When Ag1 Al3 (R-3m) is calculated with DFT-r2SCAN, the modulus of rigidity is 38.4 GPa, the E-modulus is 102 GPa, the Poisson ratio (ν) is 0.33, the calculated density is 4.81 g/cm3, the bulk modulus B is 97.1 GPa and the universal anisotropy is 0.43.
We ran TASK on Ga2 S1 Si1 (I-42d) and found that its calculated VBM–CBM gap is 2.23 eV.
When Ba1 Ca1 Cl2 H2 O2 (P3m1) is calculated with r2SCAN shifted to the HSE06 gap, the photon energy hν at the 1 per micron onset of direct absorption is 6.50 eV, the calculated excess of the optical onset over the energy gap is 0.04 eV, the photon energy hν at the 10 per micron onset of direct absorption is 7.21 eV, the α_dir(589 nm) is 0.00 per μm and the ideal solar cell efficiency η (thickness L = 0.5 μm, direct absorption) is 0.0 %.
We ran r2SCAN+rVV10 on Bi4 Ce3 Pt3 (I-43d) (at 300 kelvin) and found that its ω at 50% κph accumulation is 27 cm^-1 and its ω at 90% κph accumulation is 54 cm^-1.
When hexagonal BeO(10-10) deposited on orthorhombic LaOS(110) is calculated with r2SCAN+rVV10, the work of separation (WoS) is 0.545 J m-2, the shortest distance across the interface is 2.20 Å and the interfacial dipole shift is 0.547 eV.
When Al2 As4 Sr3 (C2/c) is calculated with DFT-r2SCAN, the lattice dilation term of the bandgap temperature coefficient at 300 K is 0.10 meV/K, the thermal-expansion term of the zero-point band-gap renormalisation is 8 meV and the implicit (lattice dilation) shift of Eg at 300 K from its static-lattice value is 35 meV.
We ran PET-MAD-S 1.6 (machine-learned potential) on As4 B1 Ga4 Sb1 (R3m) (remark: without LO-TO splitting) and found that its highest optical phonon frequency at Γ is 620 cm^-1.
We ran DFT-r2SCAN on Ga1 Mn4 Ti3 (P4/mmm) and found that its maximum sphere-projected spin moment is 3.25 μ_B.
We ran r2SCAN+rVV10 and r2SCAN on C3H5CdNO2S (P2_12_12_1) (remark: signs depend on the cell's orientation) and found that its piezoelectric coefficient d14 is 7.1 pC/N, its piezoelectric coefficient d25 is -1.0 pC/N and its piezoelectric coefficient d36 is 2.1 pC/N.
When Mg5 Mn1 S6 (C2/m) is calculated with HSE12s, the largest on-site spin moment is 4.569 μ_B.
When Br3 I1 Tl2 (Ibam) is calculated with r2SCAN+rVV10, the centroid of the occupied Br 4p PDOS (E_VBM = 0) is -1.80 eV.
We ran r2SCAN+rVV10 on I4/mcm V5Si3(100) on I4/mmm TiAl3(101) and found that its work of separation (WoS) is 3.86 J m-2, its shortest distance across the interface is 2.44 Å and its contact potential difference V_CPD is -0.502 eV.
We ran r2SCAN+rVV10 on monolayer Bi2Se3 supported on VS2 and found that its work per unit area to rigidly separate the interface is 0.273 J m-2, its interfacial separation d_int is 3.243 Å and its WF of the contact is 5.662 eV.
We ran DFT-r2SCAN on Co5 Fe3 (I4mm) and found that its real part of the relative permittivity at 633 nm is -3.6 and its ε2 at 633 nm is 18.
We ran r2SCAN+rVV10 on CaAu2SnSe4 (I222) and found that its density-of-states mass md* for holes is 1.0 m₀, its effective density of states for holes at T = 300 K is 2.6e+19 cm^-3 and its VB1–VB2 splitting is 0.58 eV.
When B5 C2 (Pnma) is calculated with DFT-r2SCAN, the calculated density is 2.56 g/cm3, the E_compound − E_competing phases is 78 meV per atom and the E_coh is 6.63 eV per atom.
When Ag1 Ba6 Pt1 Rh2 (R3) is calculated with DFT-r2SCAN, the E_f is -0.31 eV per atom.
When K3Ca2IrO6 (C2/m) is calculated with DFT-r2SCAN, the valence-band separation Ev1 − Ev2 within the VBM spin channel is 0.29 eV.
We ran r2SCAN with the coupling to phonons on In1 N2 Ti3 (P6_3/mmc) and found that its electronic heat capacity coefficient calculated with r2SCAN, after any correction for spin-orbit interaction is 13.22 mJ/(mol K²).
We ran DFT-HSE06 on Sc_{Ce} in cubic CeO2 (remark: the host may rearrange around Sc_Ce(+1)) and found that its charge-state transition level (+1/−1) referenced to the VBM is 0.79 eV and its charge-state transition level (+1/−1) under the CBM is 2.73 eV.
We ran DFT-r2SCAN on delta′-NbN (P6_3/mmc) (biaxially strained by +0.5% in the (11-20) plane) and found that its average DOS within approximately ±0.2 eV of the Fermi level is 0.184 states/eV per atom, its Fermi-surface average of vF is 4.382 10⁵ m/s, its energy relative to the unstrained structure is 1.141 meV per atom and its mean in-plane stress σ∥ (positive = tensile) is 3.350 GPa.
When the interface between largely disordered W3La and a-HfO2 is calculated with DFT-r2SCAN (remark: a learned potential made the glass), the work function Φ of the detached electrode is 2.777 eV and the unrelaxed Wad is 3.368 J m-2.
We ran r2SCAN + spin-orbit coupling on free holes in Li1 Na1 Se1 (Pnma) and found that its S at carrier concentration 1e+18 cm⁻³ and T = 600 K is 670 μV K⁻¹, its S at carrier concentration 1e+19 cm⁻³ and T = 600 K is 472 μV K⁻¹, its S at carrier concentration 1e+20 cm⁻³ and T = 600 K is 281 μV K⁻¹ and its S at carrier concentration 1e+21 cm⁻³ and T = 600 K is 118 μV K⁻¹.
We ran DFT-r2SCAN on Bi1 Hf2 In1 Ni2 (I-42d) (at 300 kelvin) and found that its cubic-to-harmonic force ratio in percent at classical thermal displacements is 13, its percentage contribution of four-phonon processes to the scattering of heat-carrying phonons is 4 and its off-diagonal contribution to lattice thermal conductivity in percent is 3.
When K1 Na7 Se4 (P-43m) is calculated with DFT-HSE06 (remark: doubtful: it includes the strain energy of another functional's geometry), the mixing energy relative to Na2Se and K2Se in the Fm-3m structure is 23.56 meV per atom.
We ran DFT-r2SCAN on the (111) facet of L12 HfIr3 (terminated by HfIr3 over HfIr3) and found that its workfunction is 4.79 eV.
We ran SevenNet-l3i5 (machine-learned potential) on Hf2 Nb5 (R-3m) (remark: doubtful: it relaxed to a cell whose proportions differ from the given one's by over 8%) and found that its lowest optical-branch frequency at the BZ center (negative for an imaginary mode) is 76.56 cm^-1.
When Rb2 S4 Se1 Zn2 Zr1 (Cmcm) is calculated with DFT-r2SCAN, the compression modulus is 33 GPa.
We ran r2SCAN+rVV10 on Ge1 Mn2 Se4 (I-42m) and found that its me* is 0.95 m₀.
We ran DFT-r2SCAN on In2 Nb1 Ti1 (P4/mmm) (remark: metallic, and in good metals electrons carry most of the heat) and found that its electronic thermal conductivity κe at 300 K estimated using the Wiedemann-Franz law is 46 W/m-K, its B/G ratio is 1.88, its compressional wave velocity is 4.80 km s⁻¹, its transverse speed of sound is 2.68 km s⁻¹, its average speed of sound is 2.98 km s⁻¹, its T_Debye is 331 K and its minimum phonon thermal conductivity is 0.79 W/m-K.
We ran DFT-PBEsol on HfNF (R-3m) and found that its E_f is -2.57 eV per atom.
When the (010) surface of K2AgAuS2 (C2/m) (9.5 Å film) is calculated with DFT-PBEsol, the valence band maximum below the vacuum level is 4.49 eV.